DFT results

| compound | space group | method | result |
|---|---|---|---|
| CaHfO3 | P4/mbm, No. 127 | DFT-r2SCAN | volume 13 Å³/atom |
| Tl2Np2O7 | C2/m | r²SCAN+U | field gradient Vzz (Tl) -5.41 ×10²¹ V/m²; field gradient's asymmetry (Tl) 0.84 |
| PdGa2Br6Cl2 | C2/m, No. 12 | r²SCAN+rVV10 | volume 30 Å³/atom |
| BaPdScTe3 | P2_1/m, No. 11 | r²SCAN+rVV10 | states at the Fermi level per eV per atom of its element (Ba 5d) 0.097; states at the Fermi level per eV per atom of its element (Pd 4d) 0.64; states at the Fermi level per eV per atom of its element (Sc 3d) 0.12; states at the Fermi level per eV per atom of its element (Te 5s) 0.005; states at the Fermi level per eV per atom of its element (Te 5p) 0.31 |